| Crystal | Theory | Remark | Result |
|---|---|---|---|
| crystalline IrPt–a-ZrO2 interface, interfacial oxygen 4.5 nm⁻² | r2SCAN with HSE06 band edges | a learned potential made the glass; doubtful | p-type Schottky barrier 2.177 eV |
| Ir3Y–a-HfO2 interface | r2SCAN with HSE06 band edges | a learned potential made the glass; doubtful | p-type Schottky barrier 3.885 eV |
| CoPt–a-ZrO2 interface | r2SCAN with HSE06 band edges | a learned potential made the glass; doubtful | p-type Schottky barrier 3.101 eV |
| Tm contact on ZnO(10-10) | r2SCAN with HSE06 band edges | this method failed its lab check; 4f levels left out | p-type Schottky barrier 2.50 eV |
| Ir3Mo–a-SiO2 interface | r2SCAN with HSE06 band edges | a learned potential made the glass; doubtful | p-type Schottky barrier 4.525 eV |
| crystalline HfTaN2–a-Al2O3 interface | r2SCAN with HSE06 band edges | a learned potential made the glass; doubtful | p-type Schottky barrier 3.662 eV |
| crystalline TiWC2–a-ZrO2 interface | r2SCAN with HSE06 band edges | a learned potential made the glass; doubtful | p-type Schottky barrier 3.782 eV |
| film of a-Er0.8Ba0.2O0.85N0.37 on GaN | r2SCAN with hybrid band edges | a learned potential made the glass; 4f levels left out | ΔE_v (barrier for holes) -0.565 eV |
| film of a-La0.6Dy0.4O1.5 on 4H-SiC | r2SCAN with hybrid band edges | a learned potential made the glass; 4f levels left out | ΔE_v (barrier for holes) 1.979 eV |
| film of a-GeO1.45N0.36 on GaN | r2SCAN with hybrid band edges | a learned potential made the glass | ΔE_v (barrier for holes) 0.876 eV |
| AgRu on amorphous ZrO2 | r2SCAN with HSE06 band edges | a learned potential made the glass; doubtful | p-type Schottky barrier 3.946 eV |
| film of a-Al0.7Y0.3O1.09N0.27 on GaN | r2SCAN with hybrid band edges | a learned potential made the glass | ΔE_v (barrier for holes) 0.557 eV |
| amorphous Nb0.8Si0.2O1.75N0.44 on 4H-SiC | r2SCAN with hybrid band edges | a learned potential made the glass | ΔE_v (barrier for holes) 1.172 eV |
| largely disordered Ba–a-Al2O3 interface, interfacial oxygen 4.5 nm⁻² | r2SCAN with HSE06 band edges | a learned potential made the glass; doubtful | p-type Schottky barrier 5.376 eV |
| crystalline MoNi–a-HfO2 interface, interfacial oxygen 7 nm⁻² | r2SCAN with HSE06 band edges | a learned potential made the glass; doubtful | p-type Schottky barrier 2.939 eV |
| film of a-Nb0.8Y0.2O2.3 on GaN | r2SCAN with hybrid band edges | a learned potential made the glass | ΔE_v (barrier for holes) 1.297 eV |